1. Pna21 BiInO3(010) on P21/c As2Se3(010): r2SCAN+rVV10 with HSE06 band edges band offset VBM(film) − VBM(substrate) -1.46 eV
2. monoclinic ZrO$_2$(110)/triclinic HfZrO$_4$(110) [baddeleyite (110)] heterojunction: r2SCAN+rVV10 with HSE06 band edges band offset VBM(film) − VBM(substrate) -0.00845 eV, band offset CBM(film) − CBM(substrate) -0.175 eV
3. KBr(100)/Ba$_2$SnO$_4$(001) heterojunction: r2SCAN+rVV10 with HSE06 band edges band offset VBM(film) − VBM(substrate) -1.55 eV, band offset CBM(film) − CBM(substrate) -0.456 eV
4. BaZnOS(010)/BaSnO$_3$(100) heterojunction: r2SCAN+rVV10 with HSE06 band edges band offset VBM(film) − VBM(substrate) 0.519 eV, band offset CBM(film) − CBM(substrate) 1.31 eV
5. Pnma CaZrO3(100) on P-43m Cu3NbSe4(110): r2SCAN+rVV10 with HSE06 band edges band offset VBM(film) − VBM(substrate) -2.29 eV, band offset CBM(film) − CBM(substrate) 1.19 eV
6. AlP(110)/Rb$_2$S$_5$(001) heterojunction: r2SCAN+rVV10 with HSE06 band edges band offset VBM(film) − VBM(substrate) 0.33 eV, band offset CBM(film) − CBM(substrate) -0.16 eV
7. P-4m2 AlInAs2(001) [zincblende (100)] on F-43m CdS(100), fit 2: r2SCAN+rVV10 with dielectric-dependent hybrid r2SCAN band edges (remark: not checked against measurements) band offset VBM(film) − VBM(substrate) 1.23 eV, band offset CBM(film) − CBM(substrate) 0.21 eV
8. C2/c YNbO4(22-1) on Fd-3m Si(111): r2SCAN+rVV10 with HSE06 band edges band offset VBM(film) − VBM(substrate) -4.41 eV, band offset CBM(film) − CBM(substrate) -0.35 eV